formula & space group & theory & V/N [Å³/atom] \\
\hline
Cs1 Fe1 O2 & Pca2_1 & r2SCAN+U & 18.6 \\